DFT results

compound; symmetry; functional; result
SrZnOTe; Pnma; r2SCAN; "volume of the conventional unit cell (Z = 4) 379.7 Å³; volume per atom 23.73 Å³"
BeHg2S3; #44; r2SCAN; "volume of the conventional unit cell 256.8 Å³; number of formula units Z 2; volume per atom 21.40 Å³"
Ba2Cu4Sn3Bi; #115; HISS; volume of the conventional unit cell (Z = 1) 242.7 Å³
FeGaAl; #43; r2SCAN; "volume of the conventional unit cell 316.6 Å³; number of formula units Z 8"